Computed values

MACE-MPA-0 (machine-learned potential) run on BN in F-43m finished: unit cell volume (Z = 4) = 48.04 Å³
PET-OMat-S+D3(BJ) (machine-learned potential) run on CrO3 in Ama2 finished: unit cell volume = 234.1 Å³, number of atoms in the cell = 16